Computed values

Crystal	Space group	Case	Method	Remark	Result
RbK2H3	P-3m1	-	r2SCAN	-	electrons per atom (filled shells, Rb 4p) 6.0; band centre from the valence band top (filled shells, Rb 4p) -10.44 eV; electrons per atom (filled shells, K 3p) 6.0; band centre from the valence band top (filled shells, K 3p) -12.97 eV; electrons per atom (filled shells, H 1s) 1.6; band centre from the valence band top (filled shells, H 1s) -0.38 eV
LaMgZnIn2	I-4m2	-	r2SCAN	-	reflectance (450 nm) 55 %; reflectance (550 nm) 56 %; reflectance (633 nm) 53 %; reflectance (650 nm) 53 %
C6H4CuN6O4	C2/m	-	r2SCAN+rVV10	-	elastic constant (C44) 16.6 GPa; elastic constant (C55) 8.4 GPa; elastic constant (C66) 4.6 GPa; elastic constant (C15) 8.2 GPa; elastic constant (C25) 1.5 GPa; elastic constant (C35) -4.8 GPa
ordered Ta0.5Nb0.5Fe	P4/mmm	-	r2SCAN	-	interband ε2 (3 eV) 21; interband ε2 (5 eV) 14
Ca2Pd3PtSi4	P-4m2	-	r2SCAN	-	colour CIELAB (L*) 85; colour CIELAB (a*) -3; colour CIELAB (b*) 15; colour CIELAB (C*) 15
Ta3NbMo2C2N4	P3m1	-	Meep, on r2SCAN	-	wire-grid extinction ratio at 365 nm 51.7 dB; wire-grid transmittance at 365 nm 58 %
FrCmSe2	R-3m	-	r2SCAN+rVV10 shifted to the HSE06 gap	-	refractive index at 589 nm (across c) 2.59; refractive index at 589 nm (along c) 2.45
ordered Hf0.75Ti0.25O2	P-1	aluminum replacing titanium	r2SCAN with HSE06 band edges	-	transition level above valence band (0/-1) 1.04 eV; transition level below conduction band (0/-1) 3.54 eV
Zr3GaAl3	C2/m	-	r2SCAN	-	field gradient Vzz (Ga) 5.68 ×10²¹ V/m²; field gradient's asymmetry (Ga) 0.04; quadrupole coupling size (Ga) 23.5 MHz; highest NQR line (Ga) 11.7 MHz
LaTi3O7	P21/m	-	r2SCAN+U	-	magnetic moment 0.00 μB/atom
Cu4Ge	I4/m	-	r2SCAN	-	shear modulus 48 GPa; Young's modulus 130 GPa
Ca3Cu2Br8	C2/m	-	r2SCAN+rVV10	-	layer strain when freed -0.5 %; layer spacing in the crystal 6.36 Å; shortest contact between layers 3.48 Å
SrMgCo2F8(0 1 1) surface	P2/m	top layer half a layer of MgF2, then F	r2SCAN+U	-	calculated gap at face 3.60 eV
Bi2Cu5B4O14	P-1	-	r2SCAN and HSE06	-	electronic permittivity 3.74; ionic permittivity 6.22; refractive index 1.93; birefringence 0.176; reflectance below the gap 0.101; electronic polarisability 34.0 Å³ per formula unit
Hf5ZnB8	R-3m	-	r2SCAN	-	Young's modulus 391 GPa
FeSb2O3Br2	P-1	-	r2SCAN+U+rVV10	-	energy above hull 0.0 meV/atom; density 5.12 g/cm³; formation energy with spin-orbit coupling -1.280 eV/atom
Ba2ZrTaS6	P21/c	negative charge carriers (e⁻)	r2SCAN + SOC	The undoped crystal's own electrons and holes change the coefficient by 10 μV/K or more up to 10²¹ per cm³ at 300 K, up to 10²¹ at 600 K and up to 10²¹ at 900 K, and the second set's often at heavier doping and lower temperature too. Those values hang on the overlap, and on giving electrons and holes the same relaxation time. r2SCAN can close a real gap. HSE06 gives these bands no gap	Seebeck coefficient at 300 K (doping 1e+18 per cm³) -10 μV/K; Seebeck coefficient at 300 K (doping 1e+19 per cm³) -10 μV/K; Seebeck coefficient at 300 K (doping 1e+20 per cm³) -10 μV/K; Seebeck coefficient at 300 K (doping 1e+21 per cm³) -8 μV/K
Tm2InTe	Cmcm	-	r2SCAN	4f levels left out	calculated band gap 0.00 eV
ordered GaSb0.5P0.5	P-4m2	-	r2SCAN+rVV10	-	shear modulus 43.5 GPa; Young's modulus 108 GPa; Poisson ratio 0.24; density 5.05 g/cm³; hydrostatic bulk modulus 69.2 GPa; universal anisotropy index 0.38
ScSbTe	Pnma	-	r2SCAN+rVV10	-	elastic constant (C44) 39.2 GPa; elastic constant (C55) 39.1 GPa; elastic constant (C66) 62.4 GPa
LaPd2Si	R-3m	-	PBEsol	-	lowest optical phonon at the zone centre (negative if imaginary) 86.25 cm⁻¹
(SOF3)(AsF6)	Pnma	-	r2SCAN+rVV10	-	distance to the next valence band 0.00 eV
non-crystalline Ta0.84Zr0.16O2.42	-	-	r2SCAN+rVV10	a learned potential made the glass; this method failed its lab check; its conductivities tend to be low	Allen-Feldman thermal conductivity (100 K) 0.372 W/(m K); Allen-Feldman thermal conductivity (150 K) 0.500 W/(m K); Allen-Feldman thermal conductivity (200 K) 0.593 W/(m K); Allen-Feldman thermal conductivity (250 K) 0.661 W/(m K); Allen-Feldman thermal conductivity (400 K) 0.779 W/(m K); Allen-Feldman thermal conductivity (500 K) 0.819 W/(m K)
Cs2RbIrO6	Fm-3m	-	MACE-MPA-0+D3(BJ) (machine-learned potential)	-	lowest optical phonon at the zone centre (negative if imaginary) -64.51 cm⁻¹
ordered Hf0.5Zr0.5S2	P-3m1	biaxial ε∥ = +0.75%, (0001) plane	B3PW91	-	calculated band gap 2.10 eV
MgCd2SeSTe	Cm	-	vdW-DF2	-	lowest optical phonon at the zone centre (negative if imaginary) 43.10 cm⁻¹
TeO2/TiNBr heterobilayer	-	-	HSE06 with r2SCAN's spin-orbit shift	-	calculated lower sheet's gap 1.60 eV; calculated upper sheet's gap 3.67 eV
Mg5PdZn2	Fmmm	Ni substituting for Pd, 1 in 4	PBEsol	-	substitution energy 1.49 eV
rock-salt SrS	Fm-3m	sodium replacing strontium	r2SCAN+rVV10 with HSE06 band edges	further charges may be stable	zero phonon line (electron capture at charge 0) 2.94 eV; relaxation energy (electron capture at charge 0) 0.48 eV; mean phonon energy (electron capture at charge 0) 24 meV; lower bound on the Huang Rhys factor (electron capture at charge 0) 19.8; classical barrier to nonradiative capture (electron capture at charge 0) 3.12 eV; emission peak if radiative (electron capture at charge 0) 2.45 eV
AlTaO4	I41/a	T/K = 300	r2SCAN	-	lattice thermal conductivity within one 100 nm grain (a) 6.2 W/(m K); lattice thermal conductivity within one 100 nm grain (b) 6.2 W/(m K); lattice thermal conductivity within one 100 nm grain (c) 5.7 W/(m K)
Ca4Al3CrSiBO14	P1	-	r2SCAN+U and HSE06	-	highest polar longitudinal frequency 1109 cm-1
CaMgNiF6	P-31c	T/K = 600	r2SCAN+U	-	median free path (heat carriers) 11 nm; median speed (heat carriers) 2.9 km/s; median lifetime (heat carriers) 3.2 ps